compound & space group & functional & result \\
\hline
indium uranium bromide InUBr₆ & #148 & r2SCAN+U & hole mass (in the ab plane) 4.7 m_e; hole mass (along c) 1.6 m_e \\
C₁₄H₁₁NO₄S & #2 & r2SCAN+rVV10 & hole mass (along a) 6.6 m_e \\
NiV₃(PO₄)₆ & #1 & r2SCAN+U & hole mass (at 16° from the normal to the ac plane) 3.3 m_e; hole mass (at 7° from c) 5.6 m_e; hole mass (at 17° from a) 12 m_e \\
BaW₂O₆(TeO₃) & #62 & r2SCAN & hole mass (along b) 4.2 m_e; hole mass (along a) 7.6 m_e; hole mass (along c) 8.8 m_e \\
Na2MoF5 & C2/c & r2SCAN+U & hole mass (along c) 7.1 m_e; hole mass (along b) 45 m_e \\
cobalt manganese gallium oxide CoMnGaO₄ & #91 & r2SCAN+U & hole mass (in the ab plane) 4.8 m_e; hole mass (along c) 20 m_e \\
Rb2InRhO4 & P-3m1 & r2SCAN & hole mass (in the ab plane) 4.9 m_e \\
Pb5SnS6 & C2/m & r2SCAN+rVV10 & hole mass (at 14° from c) 0.13 m_e; hole mass (across that direction) 0.14 m_e \\
Na₂In₂Te₃S & #5 & r2SCAN+rVV10 & hole mass (at 4° from a) 0.34 m_e; hole mass (along b) 1.7 m_e; hole mass (at 4° from the normal to the ab plane) 1.9 m_e \\
K₂TiHF₇ & #11 & r2SCAN & hole mass (along b) 13 m_e; hole mass (along a) 18 m_e \\
Rb6H5I & C2/m & r2SCAN+rVV10 & hole mass (at 16° from the normal to the ab plane) 2.5 m_e; hole mass (along b) 5.6 m_e; hole mass (at 16° from a) 5.8 m_e \\
scandium plutonium bromide ScPuBr₅ & #11 & r2SCAN+rVV10 & hole mass (along b) 2.6 m_e; hole mass (at 9° from a) 7.5 m_e; hole mass (at 9° from the normal to the ab plane) 13 m_e \\
potassium lead fluoride K₂PbF₄ & #55 & r2SCAN & hole mass (along c) 1.8 m_e; hole mass (along a) 26 m_e; hole mass (along b) 30 m_e \\
potassium promethium actinium selenide K₃Pm₂AcSe₆ & #12 & r2SCAN+rVV10 & hole mass (along a) 0.67 m_e; hole mass (along b) 0.68 m_e; hole mass (normal to the ab plane) 2.8 m_e \\
cadmium technetium oxide CdTcO₄ & #15 & r2SCAN & hole mass (at 8° from the normal to the ab plane) 1.4 m_e; hole mass (at 8° from a) 2.7 m_e; hole mass (along b) 30 m_e \\
strontium lead oxide Sr₂Pb₃O₈ & #12 & r2SCAN & hole mass (along b) 4.4 m_e; hole mass (at 19° from a) 5.8 m_e; hole mass (at 19° from the normal to the ab plane) 13 m_e \\
cesium rubidium niobium telluride Cs₂RbNbTe₄ & #121 & r2SCAN+rVV10 & hole mass (in the ab plane) 1.1 m_e; hole mass (along c) 1.3 m_e \\
sodium bismuth plutonium telluride Na₃Bi₂PuTe₆ & #12 & r2SCAN+rVV10 & hole mass (along b) 7.3 m_e; hole mass (at 11° from [10−1]) 9.2 m_e; hole mass (at 10° from [101]) 13 m_e \\
K₂TiSeS₂ & #63 & r2SCAN+rVV10 & hole mass (along c) 0.45 m_e; hole mass (along b) 0.61 m_e; hole mass (along a) 10 m_e \\
C₁₆H₂₀FNO₂ & #1 & r2SCAN+rVV10 & hole mass (at 6° from a) 16 m_e \\
cesium sodium germanide CsNaGe₂ & #14 & r2SCAN & hole mass (at 10° from the normal to the ab plane) 0.67 m_e; hole mass (along b) 3.8 m_e; hole mass (at 10° from a) 5.5 m_e \\
KNBr & C2/m & r2SCAN+rVV10 & hole mass (normal to the ab plane) 1.3 m_e; hole mass (along b) 4.7 m_e; hole mass (along a) 5.7 m_e \\
calcium copper hafnium sulfide Ca₂Cu₂HfS₅ & #12 & r2SCAN & hole mass (along b) 0.45 m_e; hole mass (along c) 1.4 m_e; hole mass (normal to the bc plane) 3.0 m_e \\
actinium platinum plutonium oxide AcPtPuO₆ & #163 & r2SCAN & hole mass (in the ab plane) 10 m_e; hole mass (along c) 15 m_e \\